{"formula": "C17H17N3O2", "sg": "Pc", "xc": "r²SCAN+rVV10", "convex hull distance ΔE_hull [meV per atom]": 187, "cohesive energy per atom [eV/atom]": 5.02, "ρ [g/cm^3]": 1.40}
{"formula": "LiTa3O8", "sg": "C2/c", "case": "interstitial Li", "xc": "DD-RSH-CAM", "remark": "further charges may be stable", "full width at half maximum of the emission band at room temperature for hole capture at charge 0 [eV]": 0.65}
{"formula": "HfHg3Se2Cl6", "sg": "P-3m1", "xc": "r²SCAN+rVV10", "ΔEf [eV/atom]": -1.27}
{"formula": "CrTiHf2N4", "sg": "Imma", "case": "Imma ordered phase, 46% dissimilar pairs", "xc": "r2SCAN", "average DOS within approximately ±0.4 eV of the Fermi level [states/eV per atom]": 0.418, "spin polarization near EF [%]": 4.70, "largest on-site spin moment [μB]": 2.416, "total energy with respect to the Cmmm-ordered phase [meV per atom]": 9.526}
{"formula": "Bi2ScLi3", "sg": "P-3m1", "xc": "PBEsol", "average volume per atom [Å³ per atom]": 20.5}
{"formula": "In3Ni12Fe", "sg": "P4/mmm", "xc": "r2SCAN", "EFG Vzz (Fe) [×10²¹ V/m²]": 0.04, "EFG asymmetry (Fe)": 0.00}
{"formula": "ordered Mg0.5Cd0.5S0.75Se0.25", "sg": "R3m", "case": "at the lattice parameters of Mg2Zn2S3Se", "xc": "r2SCAN", "orientationally averaged effective hole mass (harmonic average) [m_e]": 0.537, "median optical transition energy E_med [eV]": 7.183}
{"formula": "PtCuCaO4", "sg": "Imma", "xc": "PBEsol", "E_onset (α = 10 μm⁻¹) [eV]": 1.528, "optical reflectance for 589 nm light [%]": 18.99, "refractive index at 589 nm": 2.451, "extinction coefficient at 589 nm": 0.438, "refractive index at 193 nm": 1.936, "extinction coefficient at 193 nm": 1.417}